Calculated properties

cubic ZnIrBa₂S₆ (#225) was studied in WC, where its volume of the conventional unit cell equals 864.4 Å³ and its number of formula units Z equals 4.
Within PET-OMat-S (machine-learned potential), trigonal Zn₂TlLa₃ (#164) is found to have a volume of the conventional unit cell (6 atoms) of 170.9 Å³.
Within DFT (r2SCAN), tetragonal Be₂Ni (#139) is found to have a volume of the conventional unit cell of 50.82 Å³ and a number of formula units Z of 2.
Within DFT (r2SCAN), triclinic Hf₇GdHO₁₅ (#1) is found to have a volume of the conventional unit cell of 285.1 Å³ and a number of atoms in the cell of 24.
Within DFT (PBE), trigonal Ti₂C (#166) is found to have a volume of the conventional unit cell (hexagonal axes, Z = 3) of 119.5 Å³.
orthorhombic AuTi (#63) was studied in DFT (r2SCAN), where its volume of the conventional unit cell equals 138.3 Å³, its number of atoms in the cell equals 8 and its volume per atom equals 17.29 Å³.
orthorhombic PtZr₃P (#63) was studied in DFT (r2SCAN), where its volume of the conventional unit cell equals 404.8 Å³ and its number of formula units Z equals 4.
tetragonal Hg₂CsP (#141) was studied in MACE-MPA-0 (machine-learned potential) (remark: doubtful: it relaxed to a cell whose proportions differ from the given one's by over 8%), where its volume of the conventional unit cell (Z = 4) equals 758.7 Å³ and its volume per atom equals 47.42 Å³.
Within SevenNet-0 (machine-learned potential), tetragonal TcCaSr₂O₆ (#87) is found to have a volume of the conventional unit cell of 282.5 Å³ and a number of atoms in the cell of 20.
rhombohedral Nb₅TaN₆ (#155) was studied in DFT (r2SCAN), where its volume of the conventional unit cell (hexagonal axes) equals 390.5 Å³ and its number of atoms in the cell equals 36.
monoclinic Bi₄Pd₅ (#12) was studied in DFT (r2SCAN), where its volume of the conventional unit cell (Z = 2) equals 374.8 Å³.
tetragonal Cr₂MoNbC₂ (#99) was studied in r2SCAN+rVV10, where its volume of the conventional unit cell (Z = 1) equals 66.94 Å³ and its volume per atom equals 11.16 Å³.